Zr3Ni2Cu4 (space group P-62m); DFT (r2SCAN); absorption of a small sphere in water (400 to 700 nm) 14 μm²/μm³; absorption of a small sphere in water (700 to 1350 nm) 5.8 μm²/μm³
Ba2CuScO4 (space group P4/mmm), neutral O vacancy; hybrid DFT (HSE06); change of the net moment by a vacancy 0.00 μB
Zr4PtIn3 (space group P4/mmm); SevenNet-0 (machine-learned potential); bulk modulus 102 GPa
trigonal CuLuS$_{2}$ (space group #156); DFT (r2SCAN); hole mass (in the ab plane) 0.61 m_e; hole mass (along c) 1.1 m_e
tetragonal Ga$_{3}$TaZr$_{4}$ (space group #140); DFT (r2SCAN); electrons per atom (filled shells, Zr 4d) 3.0; band centre from the Fermi level (filled shells, Zr 4d) -1.52 eV; electrons per atom (filled shells, Ta 5d) 4.0; band centre from the Fermi level (filled shells, Ta 5d) -1.78 eV; electrons per atom (filled shells, Ga 4s) 1.1; band centre from the Fermi level (filled shells, Ga 4s) -6.60 eV
tetragonal Al$_{2}$GaN$_{3}$ (space group #119), (001) biaxial strain, ε = -1%; DFT (PBEsol); lattice constant a 3.096 Å; lattice constant c 13.36 Å; density 4.297 g/cm³; mean distance to the nearest neighbour 1.897 Å; shortest distance from Ga to its first shell of neighbours 1.939 Å; longest distance from Ga to its first shell of neighbours 1.939 Å
rhombohedral Au$_{4}$Sc$_{3}$Y (space group #166); DFT (r2SCAN); shear modulus 35.4 GPa; Young's modulus 95.1 GPa; Poisson ratio 0.34; density 10.3 g/cm³; hydrostatic bulk modulus 99.2 GPa; universal anisotropy index 0.60
rhombohedral Bi$_{2}$Sr$_{3}$ (space group #148); DFT (PBEsol); volume 38.9 Å³ per atom